{"compound": "Co2Ni2GeTi", "space_group": "P4mm", "method": "PBEsol+DMFT", "largest lasting moment of a d shell in the paramagnet [μB]": 0.286, "largest instantaneous moment of a d shell [μB]": 1.592, "mass enhancement of the quasiparticles": 1.495}
{"compound": "Pt2MnZr", "system": "(100) film, about 8 Å thick, with Fe for the outermost Mn", "method": "PBEsol+DMFT", "largest lasting moment of a d shell in the paramagnet [μB]": 3.564, "largest instantaneous moment of a d shell [μB]": 3.718}